Na12BaSr4 (P-6m2) was studied in r2SCAN, where its unit cell volume (Z = 1) equals 758.4 Å³.